Simulation summary

| Compound | Symmetry | System | Method | Remark | Result |
|---|---|---|---|---|---|
| C8H15NO6 | P1 | - | r2SCAN+rVV10 | - | E_hull 116 meV/atom; cohesion energy 4.53 eV/atom; density 1.47 g cm⁻³ |
| Sc2IrO6 | P42/mnm | - | r2SCAN meta-GGA | - | formation enthalpy -2.42 eV/atom |
| YCa2SrS4 | P2/m | - | r2SCAN meta-GGA | - | Sr 4d projected DOS at the Fermi level (states/eV per Sr atom) 0.26; Ca 3d projected DOS at the Fermi level (states/eV per Ca atom) 0.25; Y 4d projected DOS at the Fermi level (states/eV per Y atom) 0.86; S 3p projected DOS at the Fermi level (states/eV per S atom) 0.034 |
| C2/c Pd5B2(100) on Pna21 CdP2(100) | - | - | r2SCAN+rVV10 with HSE06 band edges | this method failed a lab check: a barrier's change between two metals on one substrate | E_c − E_F at the interface 1.38 eV; E_F − E_v at the interface 0.74 eV |
| PuCaKCl6 | P-31c | - | r2SCAN+rVV10 | - | energy separation to the next valence band of the same spin 0.00 eV; energy separation between the spin-up and spin-down valence-band maxima 2.57 eV |
| In2Te2S | Imm2 | - | r2SCAN+rVV10 | without LO-TO splitting | top zone-centre optical mode 333 1/cm |
| RuTiSi | Pnma | negative charge carriers (e⁻) | r2SCAN + SOC | The undoped crystal's own electrons and holes change the coefficient by 10 μV/K or more up to 10²¹ per cm³ at 300 K, up to 10²¹ at 600 K and up to 10²¹ at 900 K, and the second set's often at heavier doping and lower temperature too. Those values hang on the overlap, and on giving electrons and holes the same relaxation time. HSE06 gives these bands no gap | Seebeck coefficient at 900 K and a carrier concentration of 1e+18 cm⁻³ -22 μV/K; Seebeck coefficient at 900 K and a carrier concentration of 1e+19 cm⁻³ -23 μV/K; Seebeck coefficient at 900 K and a carrier concentration of 1e+20 cm⁻³ -25 μV/K; Seebeck coefficient at 900 K and a carrier concentration of 1e+21 cm⁻³ -47 μV/K |
| CuMg3S2Te2 | C2 | - | SevenNet-0 (machine-learned potential) | - | formation enthalpy -0.85 eV/atom |
| Au3La3Sb4 | I-43d | - | r2SCAN + SOC | The undoped crystal's own electrons and holes change the coefficient by 10 μV/K or more up to 10¹⁸ per cm³ at 600 K and up to 10¹⁹ at 900 K, and the second set's often at heavier doping and lower temperature too. Those values, of which some even have their sign reversed, hang on the gap, and on giving electrons and holes the same relaxation time. r2SCAN usually makes a gap too narrow. HSE06 gives these bands a gap of 0.77 eV | intrinsic Seebeck coefficient at 600 K -368 μV/K; intrinsic Seebeck coefficient at 900 K -272 μV/K |
| Mn2CdI6 | P-31m | - | r2SCAN+U+rVV10 | - | magnetization M 0.00 μB per atom |
| Bi2Co2NbSc | Pmn21 | - | r2SCAN meta-GGA | without LO-TO splitting | top zone-centre optical mode 271 1/cm |
| CuPdIrTi | F-43m | - | r2SCAN meta-GGA | - | absorption cross section per unit volume of a small sphere in water from 400 to 700 nm 10 μm²/μm³; absorption cross section per unit volume of a small sphere in water from 700 to 1350 nm 4.3 μm²/μm³ |
| Zr6ON5 | C2/m | - | r2SCAN meta-GGA | - | formation enthalpy -2.06 eV/atom |
| WNbTa | Fmm2 | - | r2SCAN meta-GGA | metallic, and in good metals electrons carry most of the heat | ratio of bulk to shear moduli (K/G) 3.88; speed of longitudinal sound waves 4.51 km/s; transverse speed of sound 1.98 km/s; average sound speed v_avg 2.23 km/s; Debye temp. 257 K; minimum lattice thermal conductivity κ_min 0.71 W/(m·K) |
| Cd(CH4N2S)2(SCN)2·2H2O | P-1 | H vacancy, site 2i at 0.07 0.38 0.34 | r2SCAN+rVV10 with HSE06 band edges | further charges may be stable | E(+/0) - E_VBM 0.42 eV; E_CBM - E(+/0) 4.31 eV; E(0/-) - E_VBM 1.46 eV; E_CBM - E(0/-) 3.27 eV |
| CuNi5S8 | F-43m | - | r2SCAN meta-GGA | - | Cu 3d projected DOS at the Fermi level (states/eV per Cu atom) 0.30; Ni 3d projected DOS at the Fermi level (states/eV per Ni atom) 0.51; S 3p projected DOS at the Fermi level (states/eV per S atom) 0.44 |
| Al8In23ScP32 | P-42m | - | r2SCANh | - | calculated electronic band gap 2.31 eV |
| Ga2La4C | I4/mmm | - | r2SCAN meta-GGA | - | volume 29.3 Å3/atom |
| Ca2NiSbO6 | P21/m | - | r2SCAN+U | - | density 5.15 g cm⁻³ |
| AlGa6AsSb6 | Imm2 | - | DFT (PBEsol) | - | min. optical phonon freq. at Γ (imag. as negative) 38.06 1/cm |
| Ta3Zr2Si4 | P21/c | - | MACE-MPA-0 (machine-learned potential) | - | θ_D from elastic constants 451.8 K |
| barium nickel tungstate | Fm-3m | - | r2SCAN+U+rVV10 | - | density 7.79 g cm⁻³; energy above the convex hull of competing phases -40 meV/atom |
| ordered V2Al0.5Ga0.5 | Cmmm | - | DFT-LDA | - | volume 13.3 Å3/atom |
| Al2Y5Sb2 | Cmce | - | r2SCAN+rVV10 | - | electric field gradient V_zz at Al 1.24 ×10²¹ V/m²; Al quadrupolar asymmetry parameter η_Q 0.06; absolute value of the nuclear quadrupole coupling constant of aluminum 4.41 MHz; position of the highest-frequency peak in the aluminum NQR spectrum 1.32 MHz; electric field gradient V_zz at Sb 1.65 ×10²¹ V/m²; Sb quadrupolar asymmetry parameter η_Q 0.29 |